Calculated properties

WC gives tetragonal LaYCuZn [P4mm] a cell volume (4 atoms) of 89.66 Å³.

r²SCAN predicts that hexagonal Dy2CuAs2 [P63/mmc] has a unit-cell volume (Z = 2) of 207.6 Å³ and a volume per atom of 20.76 Å³.

PET-OMat-S (machine-learned potential) gives W [P63/mmc] a unit cell volume (2 atoms) of 33.14 Å³.

BLYP+D3 predicts that cubic CaMgGe [F-43m] has a conventional cell volume of 303.1 Å³, a number of formula units Z of 4 and a volume per atom of 25.26 Å³.

SevenNet-l3i5 (machine-learned potential) predicts that cubic Cu3PSe4 [P-43m] has a volume of the unit cell (8 atoms) of 168.1 Å³.

PBEsol gives orthorhombic InSb3Se2Te4 [Imm2] a volume of the conventional unit cell (Z = 2) of 567.6 Å³.

r²SCAN+rVV10 predicts that tetragonal RbBaUS4 [I4mm] has a conventional cell volume of 427.7 Å³, a number of atoms in the cell of 14 and a volume per atom of 30.55 Å³.

PBEsol+D3(BJ) gives tetragonal Sr4BaO5 [I4/mmm] a volume of the unit cell of 344.0 Å³, a number of formula units Z of 2 and a volume per atom of 17.20 Å³.

PBEsol predicts that monoclinic TaNb3C2N2 [Pm] has a volume of the conventional unit cell of 87.56 Å³ and a number of formula units Z of 1.

PBE predicts that tetragonal BaScSi [P4/nmm] has a unit cell volume of 175.1 Å³ and a number of atoms in the cell of 6.

PBE gives cubic Li3Au [Fm-3m] a unit cell volume of 249.8 Å³ and a number of formula units Z of 4.

PET-OMat-S (machine-learned potential) predicts that hexagonal Ta4InC2As [P-6m2] has a unit cell volume of 121.3 Å³ and a number of atoms in the cell of 8.